According to r²SCAN+U, FeNaO4Ti (#26) has an electrons per atom (filled shells, Fe 3d) of 5.6, a band centre from the valence band top (filled shells, Fe 3d) of -5.89 eV, an electrons per atom (filled shells, Ti 3d) of 1.9, a band centre from the valence band top (filled shells, Ti 3d) of -3.71 eV, an electrons per atom (filled shells, O 2p) of 5.1 and a band centre from the valence band top (filled shells, O 2p) of -2.89 eV.